Simulation summary

hexagonal K3Mo2O6F3 [#194] was studied in r²SCAN, where its fluorine 2p occupation number per atom equals 5.6 and its mean energy of the filled fluorine 2p states measured from the valence band edge equals -3.36 eV.
orthorhombic CeRu2B2 [#70] was studied in r²SCAN, where its boron 2p occupation number per atom equals 2.3 and its normalized first moment of the occupied B 2p projected density of states about EF equals -3.33 eV.
Within r²SCAN, orthorhombic ScCuGe [#62] is found to have a germanium 4p occupation number per atom of 3.6 and a normalized first moment of the occupied Ge 4p projected density of states about EF of -3.06 eV.
Within r²SCAN+rVV10, C9H7FO4 [P-1] is found to have a carbon 2p occupation number per atom of 2.5, a mean energy of the filled carbon 2p states measured from the valence band edge of -4.58 eV, a hydrogen 1s occupation number per atom of 0.6, a mean energy of the filled hydrogen 1s states measured from the valence band edge of -5.17 eV, an oxygen 2p occupation number per atom of 4.5 and a mean energy of the filled oxygen 2p states measured from the valence band edge of -3.47 eV.
orthorhombic La2YMgTe5 [#36] was studied in r²SCAN+rVV10, where its tellurium 5p occupation number per atom equals 4.7 and its normalized first moment of the occupied Te 5p projected density of states about EF equals -3.90 eV.
monoclinic SbNSe [#14] was studied in r²SCAN+rVV10, where its antimony 5s occupation number per atom equals 1.8, its mean energy of the filled antimony 5s states measured from the valence band edge equals -8.52 eV, its antimony 5p occupation number per atom equals 2.5, its mean energy of the filled antimony 5p states measured from the valence band edge equals -2.79 eV, its nitrogen 2p occupation number per atom equals 3.0 and its mean energy of the filled nitrogen 2p states measured from the valence band edge equals -7.04 eV.
cubic ScCoRhGa [#216] was studied in r²SCAN, where its scandium 3d occupation number per atom equals 1.9, its normalized first moment of the occupied Sc 3d projected density of states about EF equals -2.41 eV, its cobalt 3d occupation number per atom equals 7.9, its normalized first moment of the occupied Co 3d projected density of states about EF equals -1.61 eV, its rhodium 4d occupation number per atom equals 8.4 and its normalized first moment of the occupied Rh 4d projected density of states about EF equals -2.76 eV.
TaCo4Zn [F-43m] was studied in r²SCAN, where its tantalum 5d occupation number per atom equals 4.3, its normalized first moment of the occupied Ta 5d projected density of states about EF equals -3.11 eV, its cobalt 3d occupation number per atom equals 7.8, its normalized first moment of the occupied Co 3d projected density of states about EF equals -2.80 eV, its zinc 3d occupation number per atom equals 9.9 and its normalized first moment of the occupied Zn 3d projected density of states about EF equals -7.59 eV.
orthorhombic YVO2(SeO3)2 [#39] was studied in r²SCAN, where its oxygen 2p occupation number per atom equals 4.8 and its mean energy of the filled oxygen 2p states measured from the valence band edge equals -3.09 eV.
Within r²SCAN, Pr2Ta2O7Cl2 [C2/m] is found to have a praseodymium 5d occupation number per atom of 1.2, a mean energy of the filled praseodymium 5d states measured from the valence band edge of -2.35 eV, a tantalum 5d occupation number per atom of 2.3, a mean energy of the filled tantalum 5d states measured from the valence band edge of -3.61 eV, an oxygen 2p occupation number per atom of 4.9 and a mean energy of the filled oxygen 2p states measured from the valence band edge of -2.13 eV.
Within r²SCAN, orthorhombic Ta2Nb10RuAu3 [#47] is found to have a gold 5d occupation number per atom of 9.4 and a normalized first moment of the occupied Au 5d projected density of states about EF of -5.80 eV.
tetragonal NaPb [#142] was studied in r²SCAN, where its lead 6s occupation number per atom equals 1.8, its mean energy of the filled lead 6s states measured from the valence band edge equals -8.33 eV, its lead 6p occupation number per atom equals 2.8 and its mean energy of the filled lead 6p states measured from the valence band edge equals -1.87 eV.